Calculated properties

Compound & Symmetry & Case & Method & Remark & Result \\
\hline
Ga4Ru4Sr3 & I-43m & (100) face, terminated by 2 Ga, with 2 Ru beneath & DFT (r2SCAN) & - & work function 4.14 eV \\
Cu2HfTe3 & C2/m & Te self-interstitial (Te_{i}), at the chemical potential limit most favorable to the defect & r2SCAN with HSE06 band edges & further charges may be stable & formation energy with Fermi level in mid gap 2.01 eV \\
H4Ni3O5 & P-3m1 & - & r2SCAN+U+rVV10 & - & Neel temperature 153 K; mean field temperature 256 K; magnon bandwidth 73 meV; fastest magnon speed 3.0 km/s; slowest magnon speed 0.87 km/s \\
LaY2C6 & C2/m & - & DFT (r2SCAN) & - & bulk modulus 110 GPa \\
InKTe2 & P-4m2 & - & r2SCAN+rVV10 & - & computed band gap 0.83 eV \\
tetragonal AgAlS2(103)/layered LiNbO2(0001) heterointerface & - & - & r2SCAN+rVV10 with HSE06 band edges & - & valence offset (film less substrate) -1.31 eV; conduction offset (film less substrate) -0.477 eV \\
AlGa3N4 & P-43m & O-on-N substitution (O_{N}) & r2SCAN with HSE06 band edges & - & transition level above valence band (+1/0) 3.59 eV; transition level below conduction band (+1/0) 0.04 eV \\
As5BGa4 & R3m & uniaxial [11-20] strain of +1%, laterally clamped & PBE0 & - & computed smallest direct gap 1.231 eV; energy relative to the unstrained cell 0.994 meV/atom; uniaxial stress, positive in tension 1.505 GPa \\
AgInSe3Sn & Cmcm & - & hybrid DFT (HSE06) & - & computed least direct gap 1.23 eV; computed band gap with spin-orbit coupling 1.08 eV; computed least direct gap with spin-orbit coupling 1.23 eV \\
LiCN4H2O & - & Si-on-C substitution (Si_{C}) in a sheet, on 1 of 4 sublattice sites & DFT (PBEsol) & doubtful: the cell isn't fully relaxed & electron affinity 2.16 eV \\
AlO6RuSr2 & Fm-3m & - & OFR2 & not the ground state & density of states within about 0.2 eV of the Fermi level 0.159 states/eV per atom; spin polarisation near the Fermi level 34.60 %; largest spin moment on one atom 1.811 μB \\
Rb5LiO2Se & P4/mmm & - & r2SCAN+rVV10 & - & field gradient Vzz (Li) -0.85 ×10²¹ V/m²; field gradient's asymmetry (Li) 0.00; quadrupole coupling size (Li) 0.821 MHz; highest NQR line (Li) 0.411 MHz; field gradient Vzz (O) -0.39 ×10²¹ V/m²; field gradient's asymmetry (O) 0.00 \\
GeLa5S5 & C2/m & - & r2SCAN+rVV10 & - & plasma frequency 2.37 eV; rms Fermi velocity 5.02 ×10⁵ m/s; resistivity times mean free path 44.6 ×10⁻¹⁶ Ω m²; lowest plasma frequency 2.06 eV; highest plasma frequency 2.75 eV; resistivity times mean free path along best axis 34.6 ×10⁻¹⁶ Ω m² \\
Ba2OSe & P4/nmm & - & r2SCAN and r2SCAN+rVV10 & - & highest polar longitudinal frequency 457 cm-1 \\
P-4m2 Ga2AsP(112) [zincblende (110)] on Pnma LaRhO3(100) & - & - & r2SCAN+rVV10 with HSE06 band edges & - & valence offset (film less substrate) 0.65 eV; conduction offset (film less substrate) 0.26 eV \\
Ge3Si13 & P1 & free holes & HSE06 + spin-orbit coupling & - & Seebeck coefficient at 600 K (doping 1e+18 per cm³) 592 μV/K; Seebeck coefficient at 600 K (doping 1e+19 per cm³) 395 μV/K; Seebeck coefficient at 600 K (doping 1e+20 per cm³) 208 μV/K; Seebeck coefficient at 600 K (doping 1e+21 per cm³) 58 μV/K \\